crystal  space group  system  method  mean surface excess energy per unit area [J/m^2]  directionally averaged mean tensile surface stress f [N/m]
Sr3Ir4In4  I-43m, no. 217  (100)-oriented surface, top layer half a plane of Sr, then 2 Ir  DFT (r2SCAN)  1.19  0.3
YPd2O4  I41/a  (211) surface, ending in Pd over 2 O and, on the other side, ending in 2 O over YO  DFT (r2SCAN)  1.49  1.5